## aluminum [Fm-3m, cubic]
r2SCAN results
unit cell volume (4 atoms): 63.49 Å³
volume per atom: 15.87 Å³